DFT (PBEsol) gives CoFe (P-6m2) (remark: doubtful) a conventional cell volume (Z = 1) of 19.64 Å³.